First-principles data

crystal & space group & theory & vibrational contribution to the entropy at 50 K [J/(mol K)] & vibrational contribution to the entropy at 100 K [J/(mol K)] & vibrational contribution to the entropy at 200 K [J/(mol K)] & vibrational contribution to the entropy at 298 K [J/(mol K)] & vibrational contribution to the entropy at 600 K [J/(mol K)] & vibrational contribution to the entropy at 1000 K [J/(mol K)] \\
\hline
rhombohedral Sr$_{4}$RhO$_{6}$ & R-3c, rhombohedral & DFT (r2SCAN) & 18 & 70 & 179 & 265 & 440 & 576 \\